## pyrochlore Y2Hf2O7 in Fd-3m
PBEsol results
computed band gap Eg: 3.02 eV

## orthorhombic URuB4 in Cmmm, orthorhombic, uniaxial [001] strain of +3%, laterally clamped
PBEsol results
computed band gap Eg: 0.00 eV